Simulation summary

- CrPtGa in Cm: DFT-HSE06 calculated band gap E_g 0.00 eV
- Cs2Cu3PdF12 in R-3m: DFT-HSE06 calculated minimum direct band gap 2.99 eV
- CoFeCl4 in P-42c: r²SCAN+U+rVV10 V_zz at the Cl nucleus -9.46 ×10²¹ V/m², asymmetry parameter of the electric field gradient at Cl 0.89, Cl quadrupolar coupling constant C_Q (absolute value) 18.7 MHz, highest Cl NQR frequency 10.5 MHz
- NaHgBrF2 in P2_1/m: r²SCAN+rVV10 electron mass 12° off the a-axis 0.36 m0, electron effective mass m_e* along the b direction 0.55 m0, electron effective mass along a direction 12° from the reciprocal axis c* 0.62 m0
- CuNbF6 in R-3: DFT-r2SCAN Nb quadrupolar coupling constant C_Q (absolute value) 1.64 MHz, highest Nb NQR frequency 0.273 MHz, V_zz at the F nucleus 5.85 ×10²¹ V/m², asymmetry parameter of the electric field gradient at F 0.26
- CaMgGe (001) surface in Pnma, thickness t = 4.1 Å: DFT-HSE06 ⟨d_NN⟩ 2.738 Å, slab thickness d between the centres of the outermost atoms 2.808 Å, shortest nearest-neighbor distance 2.653 Å
- YSc4O in Cmcm: DFT-r2SCAN ω_p 2.23 eV, v_F,rms 2.13 ×10⁵ m/s, electrical resistivity times electron MFP 22.7 ×10⁻¹⁶ Ω m², smallest intraband plasma frequency 1.84 eV, Drude plasma energy (maximum over directions) 2.77 eV, electrical resistivity times electron mean free path (ρ·λ) for transport along the best axis 17.1 ×10⁻¹⁶ Ω m²
- Ti6BN3 in P2_1/m: DFT-r2SCAN ⟨V_Bader⟩(Ti) 10.7 Å³, ⟨V_Bader⟩(B) 14.8 Å³, ⟨V_Bader⟩(N) 11.6 Å³
- CaLa2InO in P4/mmm: DFT-HSE06 mean atomic volume 25.3 Å^3/atom
- RbNa2SbF6 in R3: DFT-HSE06 calculated minimum direct band gap 6.03 eV, calculated band gap with SOC 5.92 eV, calculated direct gap E_g,dir with spin-orbit coupling included 5.99 eV
- AgInGe2O6 in C2/c: r²SCAN shifted to the HSE06 gap refractive index in the long-wavelength limit 1.91, high-frequency dielectric constant ε_∞ 3.67, real refractive index (589 nm) 1.98, long-wavelength birefringence 0.063, birefringence at 589 nm 0.068, E_onset (direct absorption, α = 1/μm) 2.68 eV
- NpOs2Si2 in I4/mmm: DFT-r2SCAN formation energy per atom -0.70 eV per atom
- CdZn3S4 in P-43m, negative charge carriers (e⁻): HSE06+SOC Seebeck coefficient S at room temperature and doping concentration 1e+18 cm⁻³ -286 uV/K, Seebeck coefficient S at room temperature and doping concentration 1e+19 cm⁻³ -115 uV/K, Seebeck coefficient S at room temperature and doping concentration 1e+20 cm⁻³ -30 uV/K
- Y4SnGeN in Cmcm: DFT-r2SCAN J_s 0.033 T, spin polarization at the Fermi level 41 %
- Ge2Se3 in R-3m, at 600 K: r²SCAN+rVV10 frequency below which phonons contribute 50% of κ_L in 100 nm grains 61 cm^-1, frequency below which phonons contribute 90% of κ_L in 100 nm grains 118 cm^-1
- MgScHf2N4 in I-4m2: DFT-r2SCAN mean atomic volume 11.2 Å^3/atom
- scheelite-type yttrium orthovanadate, F at the O position: r²SCAN with HSE06 band edges no. of unpaired e⁻ (charge +1) 0.00, no. of unpaired e⁻ (charge 0) 1
- La3SbTe2 in Immm: r²SCAN+rVV10 absorption cross section per unit volume of a small sphere in water from 400 to 700 nm 11 μm²/μm³, absorption cross section per unit volume of a small sphere in water from 700 to 1350 nm 20 μm²/μm³
- hexagonal MoTe2 (0001)/Na2S (111) heterointerface: r²SCAN+rVV10 with HSE06 band edges ΔE_v (film relative to the substrate) 0.221 eV, ΔE_c (film relative to the substrate) -2.16 eV
- Pnma Cr3C(001) on P21/m V2O5(001): r²SCAN+rVV10 with HSE06 band edges (remark: this method failed a lab check: a barrier's change between two metals on one substrate) n-type SBH 0.28 eV, p-type SBH 2.55 eV
- NaSi2As3 in P4_2/nmc: DFT-r2SCAN formation energy per atom -0.24 eV per atom
- LaYMg6 in R-3m: DFT-r2SCAN Im ε_inter at ħω = 3 eV 7.8, Im ε_inter at ħω = 5 eV 5.0
- Pt2CuZn in I4/mmm: HSE12s calculated band gap E_g 0.00 eV
- Sr2TeS in R-3m: r²SCAN+SOC intrinsic conductivity per unit relaxation time (σ/τ) at T = 900 K 9.8e-05 ×10¹⁸ per Ω m s